Simulation summary

formula & symmetry & method & result \\
\hline
B2 NiTi & Pm-3m & HSE06 & volume of the conventional unit cell (Z = 1) 26.51 Å³ \\
MoMn$_{2}$P$_{12}$ & No. 15 & HSE06 & conventional cell volume (Z = 4) 850.8 Å³ \\
K & No. 229 & GGA-PBEsol & unit cell volume 142.0 Å³; number of atoms in the cell 2; volume per atom 71.00 Å³ \\
Cs$_{3}$Au$_{4}$Tl & No. 59 & r²SCAN & cell volume V 601.6 Å³; number of atoms in the cell 16 \\
IO$_{2}$F & No. 9 & PET-OMat-S+D3(BJ) (machine-learned potential) & cell volume V (Z = 4) 258.9 Å³ \\
Li$_{8}$Cu$_{8}$B$_{9}$C$_{30}$N$_{9}$I$_{16}$ & No. 3 & r²SCAN+rVV10 & unit cell volume (80 atoms) 1378 Å³; volume per atom 17.22 Å³ \\
Cu$_{2}$Ag$_{2}$Sn & No. 166 & vdW-DF-cx & unit cell volume (hexagonal axes) 236.8 Å³; number of formula units Z 3 \\
TaSi$_{4}$C$_{3}$Ge$_{2}$ & No. 156 & GFN1-xTB (tight binding) & unit cell volume (Z = 1) 145.5 Å³; volume per atom 14.55 Å³ \\
NdTe$_{2}$Se & No. 63 & rev-vdW-DF2 & volume of the unit cell 464.6 Å³; number of formula units Z 4 \\
Ni$_{4}$Cu$_{3}$Zn & No. 139 & r²SCAN+rVV10 & volume of the conventional unit cell (16 atoms) 174.7 Å³; volume per atom 10.92 Å³ \\
K$_{2}$PtS$_{2}$ & No. 71 & GGA-PBEsol & cell volume 236.1 Å³; number of atoms in the cell 10 \\
Hg$_{3}$Ge$_{17}$ & No. 227 & r²SCAN+rVV10 & cell volume V 3603 Å³; number of atoms in the cell 160 \\